DFT results

When PbF2 (Fm-3m) is calculated with GGA-PBE, the lowest q = 0 optical phonon frequency ν_opt (minus sign if imaginary) is 94.41 cm^-1.
We ran G₀W₀@r²SCAN on monazite-type lanthanum vanadate and found that its calculated difference between the direct and fundamental G0W0 band gaps without excitonic effects is 0.13 eV.
We ran VASP (PBEsol with hybrid band edges) on WSe2, doped with 10^19.4 cm⁻³ Nb, grown at 675 °C with anion share 0.1 and found that its log10 of the hole concentration in cm⁻³ is 18.55 and its supersaturation in energy terms is -0.421 eV.
We ran r²SCAN+rVV10 on thallium monosulfide (C2, no. 5) and found that its mass per unit volume is 6.95 g cm⁻³ and its cohesive energy is 3.00 eV/atom. Measurements on TlS (tetragonal, I4/mcm) find a density of 7.62 g/cm³.
When CsFe(CN)3 (R3m, no. 160) is calculated with r²SCAN, the enthalpy of formation is -0.22 eV/atom.
We ran GGA-PBEsol on metallic lithium (Fm-3m, no. 225) (biaxially strained by +3.6% in the (110) plane, cell otherwise fixed) and found that its average nearest-neighbor distance ⟨d_NN⟩ is 3.059 Å, its d_min(Li–first shell) is 3.059 Å and its maximum first-shell bond length around lithium is 3.169 Å.
We ran VASP (PBEsol with hybrid band edges) on germanium–silicon with 40% silicon content, grown at 900 °C and doped with gallium to 10^17.2 atoms/cm³ and found that its log10 of the hole concentration in cm⁻³ is 17.17 and its supersaturation in energy terms is -1.14 eV.
When potassium indium aluminum fluoride (K2In2Al3F13) (P-1, no. 2) is calculated with the Bethe-Salpeter equation (on r²SCAN's bands), the S_1 exciton binding energy (BSE) is 1.047 eV, the energy of the first bright exciton relative to the lowest singlet exciton is 0.000 meV, the energy spacing from the lowest singlet exciton (S_1) to the first nondark one is 0.000 meV, the total oscillator strength of the lowest bright exciton is 3.20 per nm³, the oscillator strength of the first bright exciton along its strongest polarization direction is 9.6 per nm³ and the singlet–triplet energy gap ΔE_ST is 490.4 meV.
When YTiSn intermetallic (P4/nmm, no. 129) (using the YTiGe cell parameters) is calculated with GGA-PBEsol, the average DOS within approximately ±0.2 eV of the Fermi level is 1.083 states/eV per atom, the direction-averaged Drude plasma frequency is 3.007 eV, the intraband plasma energy for polarisation parallel to the basal plane is 3.457 eV, the ħω_p,c is 1.795 eV, the ρ_0λ averaged over transport directions is 14.98 10⁻¹⁶ Ω m² and the resistivity–mean free path product in the basal plane is 11.35 10⁻¹⁶ Ω m².
We ran GGA-PBEsol on L12 ScAl3 (Pm-3m) and found that its resistivity ρ at 300 K is 6.4 micro-ohm cm.
We ran GGA-PBEsol on tin osmium sulfide (SnOsS) (Pmn21, no. 31) and found that its electronic dielectric constant is 20.96, its lowest optical phonon frequency at Γ is 85 cm^-1, its maximum phonon frequency ω_max at Γ (with NAC) is 438 cm^-1, its mean Born dynamical charge on Os is -5.59 e and its maximum principal refractive index n_max is 4.87.
We ran optB88-vdW on HfSiC2 (P3m1, no. 156) and found that its calculated smallest direct gap is 1.291 eV.